compound; symmetry; method; relative contribution of polar optical phonons to electron scattering in the pure crystal at 900 K [%]; n-type power factor anisotropy at 900 K (AMSET, best-axis peak over worst-axis value at the same doping); n-type PF_max at 900 K (AMSET, best axis) [μW/(cm K²)]; n-type electrical conductivity from AMSET at a carrier density of 10¹⁹ cm⁻³ and T = 900 K [S/cm]; μ_e (n = 10¹⁹ cm⁻³, 900 K, AMSET) [cm²/Vs]
AlScCO; P63mc; AMSET without the carriers' screening of phonons (r²SCAN's bands fitted to HSE06's, with spin-orbit coupling); 97; 30.1; 36.8; 14; 9